Computed values

Q: What does HISS give for Al4Co4TiTa (space group Cmmm, #65)?
A: The cell volume is 279.6 Å³, the number of atoms in the cell is 20 and the volume per atom is 13.98 Å³.

Task: estimate the DFT-LDA result for Ga4AlPSb4 (space group Cm).
Answer: cell volume 526.9 Å³, number of formula units Z 2 and volume per atom 26.35 Å³

Task: estimate the PET-MAD-S 1.6 (machine-learned potential) result for GaAgSTe (space group Cc, #9).
Answer: cell volume (Z = 4) 412.2 Å³ and volume per atom 25.76 Å³

Task: estimate the r²SCAN result for Sn3CoLa (space group Cmmm, #65).
Answer: cell volume (20 atoms) 491.4 Å³

Task: estimate the GGA-PBE result for ordered InP0.8As0.2 (space group R3m, #160).
Answer: cell volume (hexagonal axes) 811.8 Å³ and number of atoms in the cell 30

Q: What does PBE+D3(BJ) give for ordered W0.5Mo0.5S0.75Se1.25 (space group P3m1, #156)?
A: The cell volume (12 atoms) is 225.9 Å³.

Task: estimate the r²SCAN result for YSc2Al (space group P4mm).
Answer: cell volume (Z = 1) 97.41 Å³ and volume per atom 24.35 Å³

Task: estimate the PET-OMAD-S (machine-learned potential) result for Hf2ZrC2N (space group I4mm).
Answer: cell volume (12 atoms) 145.2 Å³ and volume per atom 12.10 Å³

Q: What does GGA-PBEsol give for TiAl3Co4 (space group Im-3m)?
A: The cell volume (Z = 2) is 185.2 Å³.

Task: estimate the HSE result for ZrBiO4 (space group P-1, #2).
Answer: cell volume 316.6 Å³ and number of atoms in the cell 24

Task: estimate the PET-OMat-S (machine-learned potential) result for B8 magnesium telluride.
Answer: cell volume (4 atoms) 106.7 Å³ and volume per atom 26.67 Å³

Q: What does GGA-PBE give for Cu5Si2S7 (space group C2, #5)?
A: The cell volume (Z = 2) is 506.5 Å³ and the volume per atom is 18.09 Å³.

Q: What does r2SCAN+rVV10 give for magnesite (magnesium carbonate) (space group R-3c, #167)?
A: The cell volume (hexagonal axes) is 275.4 Å³ and the number of formula units Z is 6.

Q: What does r²SCAN give for Al2GaAu4Y (space group R-3m, #166)?
A: The cell volume (hexagonal axes, 24 atoms) is 451.9 Å³.

Task: estimate the GGA-PBEsol result for Sn2CoZr4Hf2 (space group Amm2, #38).
Answer: cell volume 369.1 Å³, number of atoms in the cell 18 and volume per atom 20.51 Å³

Q: What does r²SCAN give for ScZn2Ga (space group P3)?
A: The cell volume is 1350 Å³, the number of formula units Z is 20 and the volume per atom is 16.88 Å³.